Calculated properties

Crystal & Space group & Functional & Result \\
\hline
KAg2PrI6 & C2, monoclinic & r²SCAN+rVV10 & volume of the conventional unit cell (Z = 2) 798.6 Å³ \\
GeSnO3 & R-3, rhombohedral & DFT-r2SCAN & volume of the unit cell (hexagonal axes) 477.8 Å³; number of atoms in the cell 30 \\
WHfSe4 & Cm & optB88-vdW & unit-cell volume (Z = 2) 278.8 Å³; volume per atom 23.24 Å³ \\
Ga2AlAs3 & I-4m2, tetragonal & DFT-PBEsol & cell volume 273.3 Å³; number of formula units Z 2; volume per atom 22.77 Å³ \\
MgAlSe2I & P2/m, monoclinic & DFT-PBE & volume of the unit cell (5 atoms) 142.6 Å³ \\
K2LiVO4 & I-4, tetragonal & DFT-r2SCAN & unit-cell volume 239.7 Å³; number of formula units Z 2 \\
Ba2Ca2Hg2AsPBi2 & Cm, monoclinic & MACE-MPA-0+D3(BJ) (machine-learned potential) & cell volume 603.1 Å³; number of atoms in the cell 20; volume per atom 30.16 Å³ \\
NbSn2Te4Se2 & C2/m, monoclinic & rVV10 & unit-cell volume (Z = 2) 543.3 Å³; volume per atom 30.18 Å³ \\
defect chalcopyrite HgIn2Te4 & I-4, tetragonal & DFT-r2SCAN & unit cell volume (14 atoms) 507.6 Å³ \\
InAlAsSb & P3m1, trigonal & DFT (LDA) & volume of the unit cell 111.4 Å³; number of formula units Z 1 \\
Ta2Nb3W & Cm, monoclinic & PET-MAD-S 1.6 (machine-learned potential) & unit cell volume (12 atoms) 213.5 Å³ \\
ZrSiC2 & R3m, rhombohedral & PBE0 & cell volume V (hexagonal axes) 158.9 Å³; number of atoms in the cell 12 \\
Ag4CuNiSb2 & Pmm2, orthorhombic & DFT-r2SCAN & unit cell volume 139.6 Å³; number of formula units Z 1 \\
Zr2TiN3 & Immm, orthorhombic & DFT-r2SCAN & unit cell volume 135.4 Å³; number of atoms in the cell 12 \\
ScTeI & Pmmn, orthorhombic & r²SCAN+D4 & volume of the conventional unit cell 205.3 Å³; number of atoms in the cell 6; volume per atom 34.21 Å³ \\
Ba2ScAuO6 & Fm-3m & Hartree-Fock & unit-cell volume 555.6 Å³; number of formula units Z 4; volume per atom 13.89 Å³ \\
KBiTi2O6 & P4/mmm, tetragonal & DFT-r2SCAN & unit-cell volume (10 atoms) 118.2 Å³ \\
YNiAlSi & Cmc2_1, orthorhombic & DFT-r2SCAN & unit cell volume (16 atoms) 269.4 Å³ \\
tetrataenite (NiFe) & - & SevenNet-0 (machine-learned potential) & unit cell volume (Z = 1) 22.60 Å³ \\
chalcopyrite AgInSe2 & - & BEEF-vdW & unit cell volume (Z = 4) 477.8 Å³; volume per atom 29.86 Å³ \\
Pb3Ge3S2Se2Te2 & Cm, monoclinic & DFT-PBEsol & volume of the unit cell 633.9 Å³; number of formula units Z 2 \\
Zn4S3Se & P-4m2, tetragonal & Stillinger-Weber (force field) & unit cell volume 164.9 Å³; number of formula units Z 1 \\
CsTl4I5 & Cmcm, orthorhombic & DFT-PBE & volume of the conventional unit cell 1847 Å³; number of formula units Z 4 \\
Ti2Pt2PbSi & R3m, rhombohedral & revTPSS & volume of the conventional unit cell (hexagonal axes) 333.5 Å³; number of formula units Z 3; volume per atom 18.53 Å³ \\